DFT results

formula  space group  functional  result
ordered Sn0.25Ge0.5Si0.25O2  Imm2  MACE-MPA-0 (machine-learned potential)  volume of the conventional unit cell 239.7 Å³; number of atoms in the cell 24
Fe2PtCo  Pmmm  DFT-PBEsol  volume of the conventional unit cell (Z = 1) 48.67 Å³
GeSi2  Imm2  MACE-MPA-0 (machine-learned potential)  volume of the conventional unit cell (Z = 4) 255.6 Å³
MgB2Br8  P-3m1  PBE+D3(BJ)  volume of the conventional unit cell (Z = 1) 332.9 Å³
NbW7  P4/mmm  DFT-r2SCAN  volume of the conventional unit cell (Z = 1) 129.3 Å³
CaMgS2  Fd-3m  PET-MAD-S 1.6 (machine-learned potential)  volume of the conventional unit cell (64 atoms) 1297 Å³
SrLa2Ag3Au3  P-62m  DFT-PBEsol  volume of the conventional unit cell (Z = 1) 214.5 Å³
Ca3SnSe4  P4/mmm  r2SCAN+rVV10  volume of the conventional unit cell 209.4 Å³; number of formula units Z 1; volume per atom 26.17 Å³
BaCaSn  Pnma  DFT-r2SCAN  volume of the conventional unit cell (12 atoms) 457.8 Å³; volume per atom 38.15 Å³
ordered Ga0.5Al0.5  R-3m  DFT-PBEsol  volume of the conventional unit cell (hexagonal axes, 6 atoms) 100.7 Å³
Ta2O5  Pnma  DFT-HSE06  volume of the conventional unit cell 499.0 Å³; number of formula units Z 4
La5Si2Sb2  Cmce  r2SCAN+rVV10  volume of the conventional unit cell 1088 Å³; number of atoms in the cell 36
HgIr2Se4  Fd-3m  r2SCANh  volume of the conventional unit cell 1227 Å³; number of formula units Z 8; volume per atom 21.91 Å³
Cu5Sc6VO13  Pmm2  r2SCAN+U  volume of the conventional unit cell 625.5 Å³; number of atoms in the cell 50; volume per atom 12.51 Å³
HoLuS3  R3  r2SCAN+rVV10  volume of the conventional unit cell (hexagonal axes, Z = 6) 750.0 Å³
xenotime HoPO4  -  r2SCAN, at 300 K with vibrations  volume of the conventional unit cell (24 atoms) 284.4 Å³
ZrV2O4  Imma  MACE-MPA-0 (machine-learned potential)  volume of the conventional unit cell 310.6 Å³; number of atoms in the cell 28
Cd3Hg2Se5  Imm2  BEEF-vdW  volume of the conventional unit cell (20 atoms) 622.3 Å³; volume per atom 31.11 Å³
Ag2ZnGeTe4  I-4  DFT-r2SCAN  volume of the conventional unit cell 488.3 Å³; number of formula units Z 2
Cu  Fm-3m  DFT-PBE  volume of the conventional unit cell 48.01 Å³; number of atoms in the cell 4
CeRhAl4Si2  P4/mmm  DFT-r2SCAN  volume of the conventional unit cell (8 atoms) 142.6 Å³
Sc3Co2Ag3  P-62m  MS-PBEl  volume of the conventional unit cell 137.9 Å³; number of atoms in the cell 8; volume per atom 17.24 Å³
CdSnBr6  R3  DFT (LDA)  volume of the conventional unit cell (hexagonal axes, Z = 3) 680.0 Å³; volume per atom 28.33 Å³
CaScPt2  Amm2  BEEF-vdW  volume of the conventional unit cell 169.2 Å³; number of formula units Z 2